First-principles data

Crystal	Space group	Theory	Result
Sr2SH2	P-3m1	SCAN+rVV10	unit cell volume (5 atoms) 104.7 Å³; volume per atom 20.93 Å³
Pt2Si	P-62m	r2SCAN	unit cell volume (Z = 3) 131.1 Å³; volume per atom 14.57 Å³
Bi8SnGe7Se20	P3m1	r²SCAN+rVV10	unit cell volume (36 atoms) 946.8 Å³
ZnGa2S4	P-42m	r2SCAN	unit cell volume (7 atoms) 145.1 Å³; volume per atom 20.73 Å³
HfTiNbSn	P4mm	r2SCAN	unit cell volume (4 atoms) 78.04 Å³
Ge3Sn4C5	P3m1	PBEsol	unit cell volume 191.1 Å³; number of formula units Z 1
Be4MgTe5	I-4m2	PBEsol	unit cell volume 482.0 Å³; number of formula units Z 2
ordered SnS1.5Te0.5	P-3m1	MACE-MPA-0+D3(BJ) (machine-learned potential)	unit cell volume 291.9 Å³; number of atoms in the cell 12
MgPd8In2	C2/m	r2SCAN	unit cell volume (Z = 2) 349.8 Å³; volume per atom 15.90 Å³
YScPd2	Fm-3m	PET-OMat-S (machine-learned potential)	unit cell volume (16 atoms) 320.6 Å³; volume per atom 20.04 Å³
CuPO3F·2H2O	P21/c	r²SCAN+rVV10	unit cell volume (Z = 4) 479.5 Å³
Ta3Ir2NiZnAl2	Amm2	HSE06	unit cell volume (Z = 2) 270.1 Å³